DFT results

Q: What does r²SCAN with HSE06 band edges give for an O-on-N antisite defect (O_N) in γ-TaON (site 4i at 0.05 0 0.86) (remark: further charges may be stable)?
A: The transition level ε(0/+) measured from the VBM is 3.36 eV and the donor ionization energy (0/+) is 0.01 eV.

Experimentally, SrSiO3 (monoclinic, C2/c) has a density of 3.65 g/cm³.
Q: What does r2SCAN meta-GGA give for SrSiO3 in P4/mnc (no spin)?
A: The volumetric mass density is 3.46 g cm⁻³ and the energy of cohesion is 6.16 eV per atom.

Q: What does PET-OMat-S (machine-learned potential) give for a (001)-oriented surface of Pd2Mg in Pnma (16.2 Å film)?
A: The γ_surf is 1.28 J/m2.

Q: What does HSE06 hybrid DFT give for NaTlBeCl4 in P21/m?
A: The calculated Eg is 5.41 eV.

Task: estimate the r²SCAN+rVV10 with HSE06 band edges result for a Mg interstitial (Mg_i) in Mg2SrAs2 in P-3m1 (remark: further charges may be stable).
Answer: number of singly occupied orbitals in the +2 charge state 0.00, number of singly occupied orbitals in the +1 charge state 1 and number of singly occupied orbitals in the 0 charge state 0.00

Task: estimate the r²SCAN+U+rVV10 result for Ge2VI6 in C2/m.
Answer: TMF 19 K, θCW 19 K and magnon bandwidth 7.3 meV

Task: estimate the r²SCAN+U shifted to the HSE06 gap result for CoAc2LiO6 in I4/mmm.
Answer: direct optical absorption coefficient α at λ = 589 nm 3.2 per μm and photovoltaic efficiency limit of a 0.5 μm film from direct optical transitions 17.6 %

Q: What does r²SCAN shifted to the HSE06 gap + SOC give for TaHTe2 in R3m?
A: The refractive index extrapolated to infinite wavelength is 3.48, the ion-clamped dielectric constant is 12.1, the real part of the complex refractive index at 589 nm is 4.28, the long-wavelength refractive-index anisotropy is 0.335, the 589 nm birefringence is 0.703 and the threshold energy for direct absorption of 1 per micrometer is 2.10 eV.

Q: What does r²SCAN+rVV10 with HSE06 band edges give for S vacancy in Sb16Se21S3 in P-1 (site 2i at 0.12 0.81 0.3) (remark: further charges may be stable)?
A: The zero-phonon line for electron capture in charge state +1 is 0.89 eV, the E_rel (e⁻ capture at q = +1) is 0.54 eV, the average vibrational quantum for electron capture by a centre of charge +1 is 12 meV, the lower bound on the electron–phonon coupling strength (Huang–Rhys S) for electron capture at defect charge +1 is 43.6 and the classical barrier height Eb for radiationless electron capture at defect charge +1 is 0.06 eV.

Task: estimate the r2SCAN meta-GGA result for a Ga atom occupying a Zr lattice site adjacent to a Si atom occupying a Zr lattice site (Ga_Zr–Si_Zr) in monoclinic ZrO2 (remark: some electrons of Ga_Zr–Si_Zr(-3) may be the host's own; the host may rearrange around Ga_Zr–Si_Zr(-3); some electrons of Si_Zr(-2) may be the host's own; a level of Ga_Zr–Si_Zr may be missing).
Answer: pair binding energy ((Ga_Zr-Si_Zr) (q = -3) formed from Ga_Zr (q = -1) + Si_Zr (q = -2), positive = bound) 0.02 eV

Task: estimate the r²SCAN+rVV10 result for Pd2TaTe3 in P21/m.
Answer: density of electronic states at εF 0.36 per eV per atom

Task: estimate the r2SCAN meta-GGA result for ordered Mg0.8Zn0.2O in C2/m.
Answer: volume per atom 9.4 Å^3/atom

Q: What does optB88-vdW give for Sn6PbGeS8 in R3?
A: The ΔHf is -0.50 eV per atom.

Q: What does r²SCAN+rVV10 give for C12H22Cl2MgN10O6 in P-1?
A: The electron effective mass is 9.80 m₀.

Task: estimate the r2SCAN meta-GGA result for Pt7ScCa2Ge3 in I-4m2.
Answer: unscreened Drude plasma energy 2.96 eV, smallest principal Drude plasma energy ħω_p 1.43 eV, energy of the lowest-lying plasmon 13.71 eV, plasmonic figure of merit −ε′/ε″ at 633 nm 0.06, solar absorptance of an opaque sample 42 % and light transmittance τv of a 10 nm layer 21 %

Task: estimate the r²SCAN+rVV10 with HSE06 band edges result for a WSeS/PtSe2 heterobilayer (remark: this method failed a lab check: barrier for holes).
Answer: valence band offset of the bottom layer with respect to the top layer 0.052 eV

Q: What does r2SCAN meta-GGA give for Fe9ScY2 in R-3m?
A: The net magnetization is 1.61 μ_B/atom.

Task: estimate the r2SCAN meta-GGA result for K2HgCl4·H2O in Pbam.
Answer: Vzz(O) -13.9 ×10²¹ V/m², quadrupole asymmetry parameter for oxygen 0.88, magnitude of the O quadrupole coupling constant 8.59 MHz, frequency of the uppermost O NQR line 2.32 MHz, Vzz(H) 3.76 ×10²¹ V/m² and quadrupole asymmetry parameter for hydrogen 0.11

Q: What does r²SCAN with HSE06 band edges give for Zr vacancy in ZrAuIn in F-43m (in the growth that favours it most)?
A: The formation energy at the VBM for charge state 0 is 3.71 eV, the formation energy at the VBM for charge state -1 is 3.89 eV, the formation energy at the VBM for charge state -3 is 4.62 eV and the formation energy at the VBM for charge state -4 is 5.39 eV.

Task: estimate the r²SCAN+U result for 6H-FeBaO3.
Answer: density of electronic states at εF 0.21 per eV per atom

Q: What does HSE06 + SOC give for electrons in Cu2InAlSe4 in I-42m?
A: The peak relaxation-time-normalized power factor at 600 K with S at least 100 μV K⁻¹ in absolute value is 3.9 ×10¹⁰ W/(m K² s) and the peak relaxation-time-normalized power factor at 900 K with S at least 100 μV K⁻¹ in absolute value is 8.7 ×10¹⁰ W/(m K² s).

Task: estimate the r²SCAN+rVV10 result for Sn2BaO3 in Pca21.
Answer: occupation n_2p per O atom 5.1 and normalized first moment of the occupied O 2p projected density of states about the VBM -3.55 eV

Task: estimate the r²SCAN+rVV10 result for Ca3K2Cl8 in C2/m.
Answer: mean atoms-in-molecules (AIM) charge on K 0.87 e, mean atoms-in-molecules (AIM) charge on Ca 1.59 e and mean atoms-in-molecules (AIM) charge on Cl -0.82 e

Q: What does HSE06 hybrid DFT give for BaSrPd2P2 in P-3m1 (remark: without LO-TO splitting)?
A: The highest phonon wavenumber at q = 0 (without LO–TO splitting) is 287 cm^-1.

Task: estimate the r²SCAN+U and HSE06 result for CrFeLaCaO6 in Pc (remark: signs depend on the cell's orientation).
Answer: piezoelectric constant d31 1.3 pC/N, piezoelectric constant d32 1.3 pC/N, piezoelectric constant d33 -3.4 pC/N and piezoelectric constant d35 -1.9 pC/N

Task: estimate the r²SCAN + SOC result for electrons in AgZn2AlS4 in I-42m.
Answer: S at carrier concentration 1e+18 cm⁻³ and T = 600 K -391 uV/K, S at carrier concentration 1e+19 cm⁻³ and T = 600 K -203 uV/K and S at carrier concentration 1e+20 cm⁻³ and T = 600 K -66 uV/K

Task: estimate the PET-OMat-S (machine-learned potential) result for GeSi5 in P2/c.
Answer: ΔHf 0.01 eV per atom

Task: estimate the r²SCAN+U result for Rb2Np(PO4)2 in P-3.
Answer: Np-projected spin moment magnitude from a calculation with spin-orbit coupling 2.50 μB and total spin moment M_spin with spin–orbit coupling (SOC) 2.87 μB per formula unit

Task: estimate the r²SCAN with HSE06 band edges result for Al on Si's site in Ba3Si2B6O16 in P-1 (remark: further charges may be stable).
Answer: number of singly occupied orbitals in the 0 charge state 1 and number of singly occupied orbitals in the -1 charge state 0.00

Q: What does r2SCAN meta-GGA give for PdSr2Ge3 in Fmmm?
A: The ρλ along the worst axis is 60.1 ×10⁻¹⁶ Ω m².

Task: estimate the PET-OMat-S (machine-learned potential) result for ordered PbSi0.5Ge1.5 in Cm (at 6 GPa).
Answer: minimum optical phonon frequency ω_min at the Γ point (imaginary modes negative) 26.50 cm^-1

Q: What does G0W0@r²SCAN give for Sr3Al3TaSi2O14 in P321?
A: The G0W0 Fermi surface complexity factor for holes is 4.9, the G0W0 hole effective mass along the lightest direction is 0.99 m₀, the G0W0 hole effective mass along the heaviest direction is 33.55 m₀, the assured Nv*K* for holes from single-shot GW is 4.3 and the assured m*_DOS,h (G₀W₀) is 6.12 m₀.